Calculated properties

The (001) surface plane of lanthanum gadolinium oxide (La5Gd3O12) (space group #1) (La3GdO6-terminated, with LaO2 and O beneath, from the bulk band edges) was studied in HSE, where its surface ionization potential equals 5.13 eV.

Pd6ZnAs (space group P4/mmm) was studied in r²SCAN, where its calculated band gap Eg equals 0.00 eV.

Hf3In5 intermetallic (space group #65) was studied in r²SCAN, where its compression modulus equals 95 GPa.

Within r2SCAN+rVV10, orthorhombic NiGe(101) on a SnSe(100) (Pnma) substrate (remark: this method failed a lab check: work of separation) is found to have a work of interfacial separation of 1.06 J/m2.